DFT results

## Al6PtSr [P4/mmm], Pd(Pt) defect, 1 out of 4
PET-OMat-S (machine-learned potential) results
substitution energy E_sub: 0.72 eV

## ZrCo2Si2 [I4/mmm], Bi(Zr) defect, 1 out of 5
rev-vdW-DF2 results
substitution energy E_sub: 4.94 eV

## Nb3TiZr2N6 [P3m1], B(N) defect (site 3 of 6), 1 out of 24
PET-MAD-S 1.6 (machine-learned potential) results
substitution energy E_sub: 2.52 eV

## Rb2Ag2ZrS2Se2 [C2], Ti substituting for Zr, 1 in 4
HSE06 results
remark: doubtful: it includes the strain energy of another functional's geometry
substitution energy E_sub: 0.45 eV

## ZrSc2N3 [P-3m1], Pb(Zr) defect, 1 out of 4
HSE06 results
substitution energy E_sub: 7.86 eV

## L12 Pd3Sn [Pm-3m], Ca substituting for Pd, 1 in 24
r2SCAN+D3(BJ)-ATM results
remark: doubtful
substitution energy E_sub: 0.08 eV

## TaRe3S4Te4 [R3m], V substituting for Ta, 1 in 4
HSE06 results
substitution energy E_sub: 0.05 eV

## PtRh2Mg [P4/mmm], Ca(Mg) defect, 1 out of 8
mBEEF results
remark: doubtful: it includes the strain energy of another functional's geometry
substitution energy E_sub: 1.09 eV

## Ti2ZrHfS8, Sc(Ti) defect in a sheet, 1 out of 6
r2SCAN results
remark: doubtful
substitution energy E_sub: -0.40 eV

## Zn3MgS2Se2 [P3m1], Te(S) defect (site 2 of 4), 1 out of 12
PBEsol results
substitution energy E_sub: 0.90 eV

## Zn2La13 [P-1], Au(Zn) defect, 1 out of 4
PBEsol results
substitution energy E_sub: -0.96 eV

## Si2Se, Bi(Se) defect in a sheet, 1 out of 16
PBEsol results
substitution energy E_sub: 1.32 eV

## YInO3 [P63cm], Ru substituting for In, 1 in 6
HSE06 results
substitution energy E_sub: 2.73 eV

## PdPtMg2 [Cmmm], Ni(Pt) defect, 1 out of 8
PBEsol results
substitution energy E_sub: 1.49 eV

## AlFeCo2 [Fm-3m], Sb(Fe) defect, 1 out of 8
HSE06 results
remark: doubtful: it includes the strain energy of another functional's geometry
substitution energy E_sub: 1.14 eV

## GaHg2CuTe4 [I-42m], Ag(Cu) defect, 1 out of 4
MS0 results
remark: doubtful: it includes the strain energy of another functional's geometry
substitution energy E_sub: -0.06 eV

## Zr5K4O12 [P-3m1], Ba(K) defect (site 2 of 2), 1 out of 8
PET-OMat-S (machine-learned potential) results
substitution energy E_sub: -1.57 eV

## Nb6CP2 [C2/m], vanadium at the Nb position (14-fold site), 1 out of 18
r2SCAN results
substitution energy E_sub: 0.55 eV

## Zn4Hg3Te7 [P1], In(Zn) defect (site 2 of 4), 1 out of 8
r2SCAN+D3(BJ)-ATM results
remark: doubtful
substitution energy E_sub: 0.92 eV

## In2AgAu7Sb2 [I4/mmm], Bi(Sb) defect, 1 out of 4
r2SCAN results
substitution energy E_sub: 0.12 eV

## titanium monoselenide [P-6m2], S(Se) defect, 1 out of 18
r2SCAN+D3(BJ)-ATM results
substitution energy E_sub: -0.73 eV

## TiWCN [P3], V substituting for Ti (site 3 of 3), 1 in 9
PET-OMAD-S (machine-learned potential) results
substitution energy E_sub: 0.71 eV

## NiCuP [F-43m], Co(Ni) defect, 1 out of 8
LDA results
remark: doubtful: it includes the strain energy of another functional's geometry
substitution energy E_sub: -0.01 eV

## Tl2AgI3 [R-3], Cl(I) defect (1-fold site), 1 out of 18
LDA results
remark: doubtful: it includes the strain energy of another functional's geometry
substitution energy E_sub: -0.23 eV

## CoAu2In2 [P3m1], Li substituting for Au (11-fold site), 1 in 12
PBEsol results
substitution energy E_sub: -0.27 eV

## VSn2PtSe8 [P2/m], Bi substituting for Se (next to 1 Pt and 2 Sn), 1 in 16
MACE-MPA-0 (machine-learned potential) results
remark: doubtful: it includes the strain energy of another functional's geometry
substitution energy E_sub: 0.72 eV

## AlY3O6 [Cmc2_1], Cd(Al) defect, 1 out of 4
rev-vdW-DF2 results
remark: doubtful: it includes the strain energy of another functional's geometry
substitution energy E_sub: 7.34 eV

## Ga3Ti10As3 [P-62m], Nb(Ti) defect (next to 2 As, 3 Ga and 10 Ti), 1 out of 20
PBEsol results
substitution energy E_sub: 0.41 eV

## tin disulfide [I4_1/amd], Rh(Sn) defect, 1 out of 8
vdW-DF-C09 results
substitution energy E_sub: 0.07 eV

## Pt2Al3 [P-3m1], Ga substituting for Al (6-fold site), 1 in 27
SCAN results
remark: doubtful: it includes the strain energy of another functional's geometry
substitution energy E_sub: 1.05 eV

## AlV4C2 [Cmcm], B(C) defect, 1 out of 12
r2SCAN results
substitution energy E_sub: 0.66 eV

## alpha-tantalum hemicarbide, In(Ta) defect, 1 out of 18
r2SCAN results
substitution energy E_sub: 3.38 eV